Computed values

Compound, Space group, Method, Remark, Result
45Ga2O3·21.7In2O3·33.3ZnO glass, -, r2SCAN+rVV10, a learned potential made the glass, harmonic specific heat at 100 K 0.198 J g⁻¹ K⁻¹; harmonic specific heat at 150 K 0.287 J g⁻¹ K⁻¹; harmonic specific heat at 200 K 0.356 J g⁻¹ K⁻¹; harmonic specific heat at 250 K 0.408 J g⁻¹ K⁻¹; harmonic specific heat at 300 K 0.446 J g⁻¹ K⁻¹; harmonic specific heat at 400 K 0.494 J g⁻¹ K⁻¹
tetragonal NiPt5V4, "P4/mmm, tetragonal", r2SCAN, -, rigidity modulus 127 GPa; E 321 GPa; negative ratio of transverse to axial strain 0.26; ρ_calc 14.8 g/cm^3; bulk modulus B 225 GPa; A_U 0.78